Calculated properties

C1 La6 Mg23 [Fm-3m]; r2SCAN; average net Bader charge per La atom: 1.12 e; average net Bader charge per C atom: -2.06 e
Br4 I1 Tl1 [C2/c]; r²SCAN+rVV10; average net Bader charge per Tl atom: 1.12 e; average net Bader charge per I atom: 0.26 e; average net Bader charge per Br atom: -0.35 e
Ag2 Cl5 Y1 [C2/c]; r²SCAN+rVV10; average net Bader charge per Ag atom: 0.63 e; average net Bader charge per Y atom: 2.19 e; average net Bader charge per Cl atom: -0.69 e
SrMg2Pt4Ge4 [I-42m]; r2SCAN; average net Bader charge per Sr atom: 1.41 e; average net Bader charge per Mg atom: 1.58 e; average net Bader charge per Pt atom: -1.39 e; average net Bader charge per Ge atom: 0.25 e
Cr1 Se1 Te1 [P3m1]; r²SCAN+rVV10; average net Bader charge per Cr atom: 1.08 e; average net Bader charge per Te atom: -0.38 e; average net Bader charge per Se atom: -0.70 e
O12 Pd1 Sr4 Ti3 [P-1]; r2SCAN; average net Bader charge per Sr atom: 1.63 e; average net Bader charge per Pd atom: 1.55 e; average net Bader charge per Ti atom: 2.32 e; average net Bader charge per O atom: -1.25 e
Au4 Ba1 Mg6 [P-6m2]; r2SCAN; average net Bader charge per Ba atom: 1.21 e; average net Bader charge per Mg atom: 1.49 e; average net Bader charge per Au atom: -2.54 e
Tl3AlBr6 [Cmc21]; r²SCAN+rVV10; average net Bader charge per Tl atom: 0.68 e; average net Bader charge per Al atom: 2.36 e; average net Bader charge per Br atom: -0.74 e
(PCl6)(P5N4Cl12) [P21/m]; r²SCAN+rVV10; average net Bader charge per P atom: 3.07 e; average net Bader charge per N atom: -2.13 e; average net Bader charge per Cl atom: -0.55 e
Br8 Ga2 Rb1 Tl1 [R-3]; r²SCAN+rVV10; average net Bader charge per Rb atom: 0.88 e; average net Bader charge per Tl atom: 0.73 e; average net Bader charge per Ga atom: 1.40 e; average net Bader charge per Br atom: -0.55 e
F1 N1 Sr2 [Fd-3m]; r2SCAN; average net Bader charge per Sr atom: 1.45 e; average net Bader charge per N atom: -1.99 e; average net Bader charge per F atom: -0.91 e
B2 Gd1 Ru2 [Fddd]; r2SCAN; average net Bader charge per Gd atom: 1.67 e; average net Bader charge per Ru atom: -0.48 e; average net Bader charge per B atom: -0.35 e
Cu1 Ga6 Ni1 [Cmmm]; r2SCAN; average net Bader charge per Ni atom: -0.48 e; average net Bader charge per Cu atom: -0.30 e; average net Bader charge per Ga atom: 0.13 e
Br1 Cu2 Hg1 I3 [Cm]; r²SCAN+rVV10; average net Bader charge per Cu atom: 0.42 e; average net Bader charge per Hg atom: 0.46 e; average net Bader charge per I atom: -0.27 e; average net Bader charge per Br atom: -0.48 e
ZnNi9O10 [P-1]; r²SCAN+U; average net Bader charge per Zn atom: 1.35 e; average net Bader charge per Ni atom: 1.29 e; average net Bader charge per O atom: -1.30 e
In2 Ir1 La1 Te1 [P4/mmm]; r²SCAN+rVV10; average net Bader charge per La atom: 1.57 e; average net Bader charge per Ir atom: -1.47 e; average net Bader charge per In atom: 0.52 e; average net Bader charge per Te atom: -1.15 e
Ra2SrTeO6 [Fm-3m]; r2SCAN; average net Bader charge per Ra atom: 1.63 e; average net Bader charge per Sr atom: 1.60 e; average net Bader charge per Te atom: 3.40 e; average net Bader charge per O atom: -1.38 e
NiNb4C2S4 [P2/m]; r2SCAN; average net Bader charge per Ni atom: 0.78 e; average net Bader charge per Nb atom: 1.72 e; average net Bader charge per C atom: -1.90 e; average net Bader charge per S atom: -0.97 e
Ce1 Ir2 Zn20 [Fd-3m]; r2SCAN; average net Bader charge per Ce atom: 1.26 e; average net Bader charge per Ir atom: -1.31 e; average net Bader charge per Zn atom: 0.07 e
La10 S19 [P4_2/n]; r2SCAN; average net Bader charge per La atom: 1.92 e; average net Bader charge per S atom: -1.01 e
Au2 Li1 Zn2 [C2/m]; r2SCAN; average net Bader charge per Li atom: 0.86 e; average net Bader charge per Au atom: -0.80 e; average net Bader charge per Zn atom: 0.37 e
KYbPS4 [Pnma]; r²SCAN+rVV10; average net Bader charge per K atom: 0.85 e; average net Bader charge per Yb atom: 1.58 e; average net Bader charge per P atom: 1.53 e; average net Bader charge per S atom: -0.99 e
Sc2Te3 [Fddd]; r²SCAN+rVV10; average net Bader charge per Sc atom: 1.69 e; average net Bader charge per Te atom: -1.13 e
Rb2Cu3AcF12 [R-3m]; r2SCAN; average net Bader charge per Rb atom: 0.93 e; average net Bader charge per Cu atom: 1.55 e; average net Bader charge per Ac atom: 2.50 e; average net Bader charge per F atom: -0.75 e